Calculated properties

Crystal & Symmetry & Case & Method & Remark & Highest zone-center phonon frequency [cm⁻¹] \\
\hline
beta-MoGe₂ & - & shear strain of +3% between the [001] and [100] directions & DFT (PBEsol) & without LO-TO splitting & 265 \\
SrCaAg₂Au₂Si₄ & C222, #21 & same cell size and shape as SrCaAg₂Cu₂Si₄ & MACE-MPA-0 (machine-learned potential) & without LO-TO splitting & 460 \\
In₃AlAs₃Sb & R3m, #160 & - & MACE-MPA-0 (machine-learned potential) & without LO-TO splitting & 285 \\
B2 TiCo & - & - & DFT (r2SCAN) & without LO-TO splitting & 243 \\